DFT results

GGA-PBEsol gives FeCo2Sn (P4/mmm) (-1.6% biaxial strain in the (001) plane) a strain component in the direction normal to (001) of 2.563 %.
r²SCAN gives YRu2GeSi (I4mm) ((001) in-plane biaxial strain of +2%) a strain component in the direction normal to (001) of -1.621 %.